Calculated properties

orthorhombic vanadium(III) oxide (V2O3) (Pbca); r2SCAN+U; density 4.98 g/cm³; energy above competing phases 25 meV/atom [measured: V2O3 (R-3c): density = 4.843 g/cm³ (295.2 K)]
GeSeS (Pmm2); r2SCAN+SOC (remark: The undoped crystal's own electrons and holes change the coefficient by 10 μV/K or more up to 10¹⁸ per cm³ at 300 K, up to 10¹⁹ at 600 K and up to 10²⁰ at 900 K, and the second set's often at heavier doping and lower temperature too. Those values, of which some even have their sign reversed, hang on the gap, and on giving electrons and holes the same relaxation time. r2SCAN usually makes a gap too narrow. HSE06 gives these bands a gap of 0.92 eV); undoped carriers of each sign (300 K) 5.2e+16 per cm³; undoped carriers of each sign (600 K) 2.9e+18 per cm³; undoped carriers of each sign (900 K) 1.6e+19 per cm³
rhombohedral Bi3CmRu4O14 (R-3m); r2SCAN meta-GGA; plasma frequency 1.58 eV; rms Fermi velocity 2.19 ×10⁵ m/s; resistivity times mean free path 45.9 ×10⁻¹⁶ Ω m²; lowest plasma frequency 1.53 eV; highest plasma frequency 1.69 eV; resistivity times mean free path along best axis 41.0 ×10⁻¹⁶ Ω m²
C12H4I4Se2S4 (P-1), at 8 GPa; HSE06 hybrid DFT; calculated band gap 0.2 eV
NiSnSbO6 (C2/c); r2SCAN+U; rms displacement at 298 K (Ni, a) 0.115 Å; rms displacement at 298 K (Ni, b) 0.063 Å; rms displacement at 298 K (Ni, c) 0.093 Å; rms displacement at 298 K (Sn, a) 0.059 Å; rms displacement at 298 K (Sn, b) 0.060 Å; rms displacement at 298 K (Sn, c) 0.080 Å
tetragonal Ni2Y2O5 (P4_2/m); HSE06 hybrid DFT; density 6.102 g/cm³; mean distance to the nearest neighbour 1.983 Å; lattice constant a 6.239 Å; lattice constant c 5.247 Å; mean distance from Y to its 8 nearest neighbours 2.386 Å
orthorhombic MnMg2SrN4 (Pmn2_1); r2SCAN meta-GGA; volume 14 Å³ per atom
Na2InPuTe4 (P2/m); r2SCAN+rVV10; sizes of spin moments (with spin-orbit coupling, Pu) 4.72 μB